Fe3Ni in Pm-3n, (321) surface
functional: r2SCAN
work function: 4.2 eV

amorphous Zr–Al–O (18.2 at.% Zr, 18.2 at.% Al and 63.6 at.% O), Zr-site Mn (MnZr)
functional: HSE06
remark: this method missed its lab check; a learned potential made the glass
standard deviation over sites of the vertical level above valence band (charge 0 to -1): 0.29 eV
standard deviation over sites of the vertical level above valence band (charge -1 to -2): 0.27 eV
standard deviation over sites of the vertical level above valence band (charge -2 to -1): 0.29 eV

Sc$_2$SiO$_5$ in C2/c
functional: r2SCAN
volume: 12 Å³/atom

Na$_2$CdGe$_2$S$_6$ in Cc
functional: r2SCAN
static dielectric constant: 8

Cs$_3$VO(CO$_3$)(O$_2$)$_2$ in Cm
functional: r2SCAN
elastic constant (C11): 34.8 GPa
elastic constant (C12): 16.9 GPa
elastic constant (C13): 17.6 GPa
elastic constant (C22): 38.3 GPa
elastic constant (C23): 25.1 GPa
elastic constant (C33): 42.9 GPa

ZrNb2Al in P4/mmm
functional: r2SCAN
nearest neighbours (Nb–Nb): 2.84 Å
nearest neighbours (Zr–Al): 2.84 Å

Ti$_3$Ir$_2$NiSi$_3$ (titanium iridium nickel silicide) in P$\bar{6}$2m
functional: r2SCAN
density: 8.952 g/cm³
mean distance to the nearest neighbour: 2.509 Å
lattice constant a: 7.028 Å
lattice constant c: 2.910 Å
mean distance from the Si site to its 2 nearest neighbours: 2.457 Å

BaSb2B2O7 in R32, electrons
functional: HSE06 + spin-orbit coupling
Seebeck coefficient at 600 K (doping 1e+18 per cm³): -648 μV/K
Seebeck coefficient at 600 K (doping 1e+19 per cm³): -450 μV/K
Seebeck coefficient at 600 K (doping 1e+20 per cm³): -252 μV/K
Seebeck coefficient at 600 K (doping 1e+21 per cm³): -71 μV/K